Simulation summary

| Compound | Space group | Case | Method | Remark | Result | lab value |
|---|---|---|---|---|---|---|
| Al<sub>2</sub>CaZn<sub>10</sub> | Fmmm, orthorhombic | - | r2SCAN meta-GGA | - | ΔE<sub>hull</sub> 50 meV/atom; energy of cohesion 1.98 eV atom⁻¹; density of states at the Fermi energy 0.22 per eV per atom; Sommerfeld constant without mass enhancement 6.8 mJ/(mol K²); crystal density 6.07 g/cm^3 | - |
| IrMn<sub>3</sub>(111) surface | Pm-3m, cubic | slab thickness = 8.2 Å | PBEsol+DMFT | - | Sommerfeld coefficient γ 22.816 mJ/(mol K²) | - |
| Cu<sub>7</sub>O<sub>9</sub>Sr<sub>2</sub> | P4<sub>2</sub>/mmc, tetragonal | element: Sr | HSE06, harmonic | - | upper-to-lower edge frequency ratio of the lowest phonon band gap (HSE06, 1 if no gap) 1; vibrational zero-point energy (ZPE) with the HSE06 hybrid functional 58.2 meV/atom; vibrational contribution to the entropy at T = 298 K at the HSE06 level 373 J/(mol K); Sr phonon band center from HSE06 175 cm^-1; HSE06 mean force constant of Sr 181 N/m; rms vibrational amplitude of strontium along a single axis at 0 K with the HSE06 hybrid functional 0.0356 angstrom | - |
| Zr4WCr | P4/mmm | on the lattice of Ta4WCr | PBEsol+DMFT | - | Sommerfeld coefficient γ 26.268 mJ/(mol K²) | - |
| Pb3SSe2 | P-3m1 | - | PET-OMAD-S (machine-learned potential) | - | lowest ω<sub>opt</sub>(Γ) (< 0 if imaginary) 44.22 cm^-1; isotropically averaged linear thermal expansion coefficient (TEC) at room temperature 23.16 ppm/°C; linear thermal expansivity normal to the c-axis at room temperature 26.70 ppm/°C; CTE ∥ c at room temperature 16.08 ppm/°C; average Grüneisen parameter at room temperature 2.304; isobaric heat capacity at room temperature 154.08 J/(mol K) | - |
| Th6Mn23-type Fe<sub>23</sub>Yb<sub>6</sub> | - | - | r2SCAN meta-GGA | - | ΔE<sub>hull</sub> 68 meV/atom; energy of cohesion 4.06 eV atom⁻¹; density of states at the Fermi energy 1.24 per eV per atom; Sommerfeld constant without mass enhancement 85.0 mJ/(mol K²); crystal density 8.89 g/cm^3; SOC-corrected formation energy 0.040 eV atom⁻¹ | - |
| 75.8SnO<sub>2</sub>·24.2In<sub>2</sub>O<sub>3</sub> glass | - | - | r2SCAN+rVV10 | a learned potential made the glass | lattice vibrational entropy at room temperature 2.48 k_B per atom; zero point energy E<sub>ZP</sub> 65.9 meV/atom | - |
| Bi<sub>2</sub>Cs<sub>4</sub>RbTl | P-6m2, hexagonal | - | r2SCAN+rVV10 | - | ΔE<sub>hull</sub> 84 meV/atom; energy of cohesion 1.83 eV atom⁻¹; density of states at the Fermi energy 0.52 per eV per atom; Sommerfeld constant without mass enhancement 9.76 mJ/(mol K²); crystal density 5.11 g/cm^3; SOC-corrected formation energy -0.432 eV atom⁻¹ | - |
| CaGaIr | Imma, orthorhombic | - | r2SCAN meta-GGA | - | ΔE<sub>hull</sub> 41 meV/atom; energy of cohesion 4.65 eV atom⁻¹; density of states at the Fermi energy 0.43 per eV per atom; Sommerfeld constant without mass enhancement 3.06 mJ/(mol K²); crystal density 9.24 g/cm^3; SOC-corrected formation energy -0.620 eV atom⁻¹ | - |
| In<sub>5</sub>Pd<sub>3</sub>Sr<sub>2</sub> | Cmc2<sub>1</sub>, orthorhombic | - | r2SCAN meta-GGA | - | ΔE<sub>hull</sub> 45 meV/atom; energy of cohesion 3.42 eV atom⁻¹; density of states at the Fermi energy 0.48 per eV per atom; Sommerfeld constant without mass enhancement 11.3 mJ/(mol K²); crystal density 7.61 g/cm^3 | - |
| rhombohedral FeF3 | R-3c | - | r2SCAN+U | - | vibrational entropy at 50 K 5.6 J/(mol K); vibrational entropy at 100 K 22.8 J/(mol K); vibrational entropy at 200 K 60.4 J/(mol K); vibrational entropy at 298 K 90.8 J/(mol K); vibrational entropy at 600 K 153.2 J/(mol K); vibrational entropy at 1000 K 202.8 J/(mol K) | standard entropy 98 J/(mol K) (trigonal) |
| GaO<sub>6</sub>SbZr | P4<sub>2</sub>nm, tetragonal | - | r2SCAN meta-GGA | - | C<sub>V</sub> at 50 K 18.0 J/(mol K); C<sub>V</sub> at 100 K 61.2 J/(mol K); C<sub>V</sub> at 200 K 128.7 J/(mol K); C<sub>V</sub> at 298 K 166.5 J/(mol K); C<sub>V</sub> at 600 K 206.1 J/(mol K); C<sub>V</sub> at 1000 K 217.8 J/(mol K) | - |